Computed values

## KAlSeS (space group No. 2), P-1-type order, 71% pairs of dissimilar atoms
HSE06 results
density ρ: 2.493 g/cm3
mean NN distance: 2.536 Å

## AlMo5O9 (space group P-3)
r2SCAN+U results
E_f: -2.15 eV atom⁻¹

## Cd₁₆MnSi₁₅N₃₂ (space group No. 1)
r2SCAN results
E_f: -0.68 eV atom⁻¹

## Ba2Cu3In (space group Fmmm)
r2SCAN results
calculated band gap: 0.00 eV

## Sr₂AlVO₅ (space group No. 46), absolute temperature 600 K
r2SCAN+U results
50% quantile of the κL-weighted phonon frequency distribution for a 100 nm grain size: 73 cm⁻¹
90% quantile of the κL-weighted phonon frequency distribution for a 100 nm grain size: 431 cm⁻¹

## Bi₄GeTe₇ (space group No. 164)
r2SCAN+rVV10 results
me*: 0.30 m0
lab value: electron mass = 0.27 m_e (298 K, conductivity mass, strongly degenerate n-type, plasma-edge reflectivity)

## Nb₁₀Ga₆C (space group No. 162)
r2SCAN results
ε2^inter(0.5 eV): 59
ε2^inter(0.75 eV): 45
ε2^inter(1 eV): 34
ε2^inter(1.25 eV): 26
ε2^inter(1.5 eV): 26
ε2^inter(2 eV): 26

## Ba₂MgAu₄Sn₃ (space group No. 115)
r2SCAN results
unscreened intraband plasma energy: 4.24 eV
lowest bare plasma energy over all polarisations: 3.71 eV
lowest bulk plasmon energy: 10.67 eV
−ε′/ε″ (633 nm): 0.01
total solar absorptance of an opaque surface: 42 %
light transmittance τv of a 10 nm layer: 25 %

## BaSbTe₂F (space group No. 129)
r2SCAN+rVV10 results
calculated band gap: 0.21 eV

## Pb₃ZnSnS₅ (space group No. 160)
AM05 results
DOS near EF (about ±0.2 eV): 0.016 states/eV per atom

## CuBO₂ (space group No. 122)
r2SCAN results
Cu root mean square displacement (1D RMSD) at 0 K: 0.049 Å
B root mean square displacement (1D RMSD) at 0 K: 0.050 Å
O root mean square displacement (1D RMSD) at 0 K: 0.050 Å

## MgTe (space group R-3m)
r2SCAN+rVV10 results
density ρ: 4.85 g/cm3
formation energy with respect to competing phases: 25 meV/atom
cohesive energy: 3.16 eV atom⁻¹
lab value: MgTe (phase not stated): cohesive energy = 132 kcal/mol (four-coordinate structure); MgTe (β, wurtzite, P63mc): density = 3.81 g/cm³